DFT results

When Pb4Pt2Sb2O13 (Imm2) is calculated with r2SCAN shifted to the HSE06 gap, the refractive index at long wavelengths is 2.49, the electronic permittivity is 6.22, the refractive index at 589 nm is 2.71, the birefringence at long wavelengths is 0.057, the birefringence at 589 nm is 0.120 and the onset of direct absorption at 1 per μm is 2.22 eV.
We ran r2SCAN shifted to the HSE06 gap on weberite-type Pr3NbO7 and found that its refractive index at long wavelengths is 2.10, its electronic permittivity is 4.40, its refractive index at 589 nm is 2.15, its birefringence at long wavelengths is 0.034, its birefringence at 589 nm is 0.038 and its Abbe number is 30.